Simulation summary

Within PBEsol, quasi-harmonic to first order, at constant pressure, with the electrons' part, if any, the Sc-Zr-Sn compound ScZr2Sn (space group Cmcm) is found to have a constant-pressure heat capacity at 300 K calculated with PBEsol of 99.6 J/(mol K).